Simulation summary

Na3ZnH5 [I4/mcm] by r2SCAN -> Vzz(Zn) -1.35 ×10²¹ V/m², η of the EFG at Zn 0.00, Zn quadrupolar coupling magnitude 3.98 MHz, highest zero-field quadrupole resonance frequency of the Zn nuclei 1.20 MHz
Y2NiAuC [P4/mmm] by r2SCAN -> Vzz(C) -2.21 ×10²¹ V/m², η of the EFG at C 0.00
Zn2SiO4 phase II by r2SCAN -> Vzz(O) -7.53 ×10²¹ V/m², η of the EFG at O 0.41, O quadrupolar coupling magnitude 4.66 MHz, highest zero-field quadrupole resonance frequency of the O nuclei 1.36 MHz
CrMn2GaC [P4/mmm] by r2SCAN -> Vzz(Cr) -12.9 ×10²¹ V/m², η of the EFG at Cr 0.16, Cr quadrupolar coupling magnitude 46.7 MHz, highest zero-field quadrupole resonance frequency of the Cr nuclei 23.4 MHz, Vzz(Mn) -10.8 ×10²¹ V/m², η of the EFG at Mn 0.23
Ga2Se2S [Cc] by r2SCAN -> Vzz(S) -10.8 ×10²¹ V/m², η of the EFG at S 0.15, S quadrupolar coupling magnitude 18.1 MHz, highest zero-field quadrupole resonance frequency of the S nuclei 9.06 MHz
NbPdAl [I4mm] by r2SCAN -> Vzz(Nb) 2.31 ×10²¹ V/m², η of the EFG at Nb 0.00, Nb quadrupolar coupling magnitude 17.8 MHz, highest zero-field quadrupole resonance frequency of the Nb nuclei 2.97 MHz, Vzz(Pd) 0.05 ×10²¹ V/m², η of the EFG at Pd 0.00
LiSr3TcO6 [R-3c] by r2SCAN -> Vzz(Li) -0.121 ×10²¹ V/m², η of the EFG at Li 0.36, Li quadrupolar coupling magnitude 0.117 MHz, highest zero-field quadrupole resonance frequency of the Li nuclei 0.060 MHz, Vzz(Sr) -5.07 ×10²¹ V/m², η of the EFG at Sr 0.84
Cs3KAu3 [C2/m] by r2SCAN -> Vzz(K) 1.35 ×10²¹ V/m², η of the EFG at K 0.30, K quadrupolar coupling magnitude 1.98 MHz, highest zero-field quadrupole resonance frequency of the K nuclei 1.00 MHz
CoNiPt2 [Pmmm] by r2SCAN -> Vzz(Co) -5.07 ×10²¹ V/m², Co quadrupolar coupling magnitude 51.5 MHz, highest zero-field quadrupole resonance frequency of the Co nuclei 10.7 MHz, Vzz(Ni) 3.12 ×10²¹ V/m²
Sc5Sb [P-62m] by r2SCAN -> Vzz(Sb) -4.50 ×10²¹ V/m², η of the EFG at Sb 0.00, Sb quadrupolar coupling magnitude 59.1 MHz, highest zero-field quadrupole resonance frequency of the Sb nuclei 17.7 MHz
shortite Na2Ca2(CO3)3 by r2SCAN -> Vzz(Ca) -0.79 ×10²¹ V/m², η of the EFG at Ca 0.92, Ca quadrupolar coupling magnitude 0.778 MHz, highest zero-field quadrupole resonance frequency of the Ca nuclei 0.152 MHz
Zn2MnPd2O8 [C2/m] by r2SCAN -> Vzz(Zn) 2.14 ×10²¹ V/m², η of the EFG at Zn 0.35, Zn quadrupolar coupling magnitude 6.32 MHz, highest zero-field quadrupole resonance frequency of the Zn nuclei 1.85 MHz, Vzz(Mn) -2.04 ×10²¹ V/m², η of the EFG at Mn 0.11